DFT results

PET-OMat-S+D3(BJ) (machine-learned potential) run on silver lithium indium telluride (AgLiIn₂Te₄) (space group No. 5) finished: conventional cell volume = 522.5 Å³, number of formula units Z = 2, volume per atom = 32.66 Å³
MACE-MPA-0 (machine-learned potential) run on Ti₇Cu₃Al₄ intermetallic (space group No. 99) finished: conventional cell volume (Z = 1) = 216.0 Å³, volume per atom = 15.43 Å³
PBEsol run on D022 VAl₃ finished: conventional cell volume (8 atoms) = 115.2 Å³
r2SCAN+rVV10 run on BiScTe3 (space group P21/m) finished: conventional cell volume (10 atoms) = 330.9 Å³
r2SCAN run on lithium magnesium zinc nitride (Li₂MgZnN₂) (space group No. 160) finished: conventional cell volume (hexagonal axes) = 177.7 Å³, number of formula units Z = 3
PBEsol run on C1 Si1 (space group No. 36) finished: conventional cell volume = 248.4 Å³, number of atoms in the cell = 24
r2SCAN run on LaMgBi2 (space group I4/mmm) finished: conventional cell volume (Z = 4) = 487.3 Å³
r2SCAN run on Cr2Ru5Ir (space group Amm2) finished: conventional cell volume = 215.7 Å³, number of formula units Z = 2